DFT results

## MnBeGeSiAs4 in I-4
DFT (r2SCAN) results
cell volume V: 339.9 Å³
number of atoms in the cell: 16
volume per atom: 21.25 Å³

## SnPdLa in P-6m2, no. 187
DFT (PBEsol) results
cell volume V (3 atoms): 72.59 Å³
volume per atom: 24.20 Å³

## delafossite InCuO2 in R-3m, no. 166
PET-OMAD-S (machine-learned potential) results
unit cell volume (hexagonal axes, 12 atoms): 163.8 Å³

## PbBe2Pt3 in P6/mmm, no. 191
DFT (PBE) results
unit cell volume: 93.90 Å³
number of formula units Z: 1

## TlCs4Cl5 in I4, no. 79
DFT (PBEsol) results
conventional cell volume (20 atoms): 783.7 Å³

## GaAl4Zn2Ba in Immm, no. 71
PET-MAD-S 1.6 (machine-learned potential) results
cell volume V (16 atoms): 318.4 Å³

## SnPbCs2I6 in P4/mmm, no. 123
PET-OMAD-S (machine-learned potential) results
cell volume V: 473.8 Å³
number of formula units Z: 1

## Zr2H in Pn-3m, no. 224
DFT (PBEsol) results
unit cell volume (Z = 2): 97.02 Å³
volume per atom: 16.17 Å³

## Cr3Ni in Pm-3n
r2SCAN+rVV10 results
conventional cell volume (Z = 2): 87.44 Å³

## BaSr2P2O8 in R3m, no. 160
DFT (r2SCAN) results
cell volume V (hexagonal axes): 529.2 Å³
number of atoms in the cell: 39
volume per atom: 13.57 Å³

## AgNi3Ru2 in P4/mmm, no. 123
DFT (r2SCAN) results
unit cell volume: 75.64 Å³
number of atoms in the cell: 6

## GeBi4STe6 in P-3m1, no. 164
r2SCAN+rVV10 results
unit cell volume (Z = 1): 385.8 Å³

## CoGdGe3 in Cmmm, no. 65
DFT (r2SCAN) results
cell volume: 361.9 Å³
number of atoms in the cell: 20

## CuInSnSe4 in Imma
PET-OMat-S (machine-learned potential) results
volume of the unit cell (Z = 4): 698.7 Å³
volume per atom: 24.95 Å³

## Zn2CaP2 in P-3m1, no. 164
vdW-DF2 results
unit-cell volume: 103.9 Å³
number of atoms in the cell: 5

## Zn2SSe in P3m1
DFT (r2SCAN) results
unit cell volume: 337.8 Å³
number of atoms in the cell: 16
volume per atom: 21.11 Å³

## TiRbIO6 in P312, no. 149
DFT (r2SCAN) results
unit cell volume: 146.7 Å³
number of atoms in the cell: 9
volume per atom: 16.30 Å³

## RhRu in R-3m, no. 166
optB86b-vdW results
unit cell volume (hexagonal axes, 6 atoms): 81.95 Å³

## Sc3V2C4 in R-3m
DFT (r2SCAN) results
volume of the conventional unit cell (hexagonal axes): 329.1 Å³
number of formula units Z: 3
volume per atom: 12.19 Å³

## VMnP2 in Pmc21
DFT (r2SCAN) results
unit cell volume (Z = 2): 110.9 Å³

## CoFe3Rh8O16 in P-4m2
r2SCAN+U results
unit cell volume (Z = 1): 314.2 Å³

## 2H-SiC in P63mc, no. 186
DFT (r2SCAN) results
cell volume V (4 atoms): 41.32 Å³

## Ga3InP4 in Pmm2, no. 25
DFT (r2SCAN) results
unit-cell volume: 172.2 Å³
number of atoms in the cell: 8

## rocksalt BaO in Fm-3m, no. 225
DFT-LDA results
volume of the conventional unit cell: 160.7 Å³
number of atoms in the cell: 8

## TiHfS3Se in Pm, no. 6
r2SCAN+D3(BJ) results
unit cell volume: 128.2 Å³
number of formula units Z: 1

## GeSiS3 in P21/c, no. 14
DFT (r2SCAN) results
conventional cell volume: 510.8 Å³
number of atoms in the cell: 20
volume per atom: 25.54 Å³

## TiZrS3 in R-3, no. 148
DFT-LDA results
cell volume (hexagonal axes, Z = 6): 555.0 Å³
volume per atom: 18.50 Å³

## TiGe in F-43m, no. 216
DFT (r2SCAN) results
volume of the unit cell: 197.5 Å³
number of atoms in the cell: 8

## MgS in P63/mmc
r2SCAN+rVV10 results
unit-cell volume (Z = 2): 83.80 Å³

## In2Se in P-3m1, no. 164
DFT (r2SCAN) results
cell volume V (3 atoms): 82.20 Å³

## MnTi2Zr in P4/mmm, no. 123
PET-OMat-S (machine-learned potential) results
unit cell volume (Z = 1): 66.63 Å³

## IrLa2I2 in R-3m, no. 166
r2SCAN+D3 results
cell volume (hexagonal axes, 15 atoms): 519.0 Å³